Calculated properties

Task: estimate the DFT-HSE06 result for ZnGeAsP(110) surface [Cc, monoclinic] (terminated by a half layer of As over Zn, from the bulk band edges).
Answer: surface ionization potential 5.0 eV

Task: estimate the DFT-HSE06 result for the (001) surface of BaCa4Cu2N4 [P4/ncc] (ending in 4 Ca over 4 N, from the bulk band edges).
Answer: surface ionization potential 2.8 eV

Q: What does DFT-r2SCAN give for the (110) face of CaScO(BO$_{3}$) [Pnma, orthorhombic] (terminated by a half layer of O over O, from the bulk band edges)?
A: The surface ionization potential is 5.5 eV.

Q: What does DFT-r2SCAN give for Hg$_{2}$Zn$_{3}$S$_{2}$Te$_{3}$(010) surface [Imm2, orthorhombic] (film 8.5 angstroms in thickness)?
A: The surface ionization potential is 5.0 eV.

Q: What does r2SCAN+rVV10 give for C$_{9}$H$_{10}$AgNO$_{2}$(011) surface [P2$_{1}$, monoclinic] (terminated by H over H, a half layer of H and C$_{2}$H, from the bulk band edges)?
A: The surface ionization potential is 5.5 eV.

Q: What does DFT-r2SCAN give for Y$_{2}$SiI$_{2}$(0001) surface [P-3m1, trigonal]?
A: The surface ionization potential is 4.8 eV.

Q: What does DFT-r2SCAN give for rhombohedral perovskite lanthanum cobaltite(11-20) surface (nonmagnetic calculation)?
A: The surface ionization potential is 5.2 eV.

Task: estimate the r2SCAN+rVV10 result for the (001) face of cesium zinc selenide Cs$_{2}$ZnSe$_{2}$ [I4/mmm, tetragonal].
Answer: surface ionization potential 4.0 eV